At the vdW-DF3-opt1 level, cubic barium zirconate shows a volume of the unit cell (Z = 1) of 73.73 Å³ and a volume per atom of 14.75 Å³.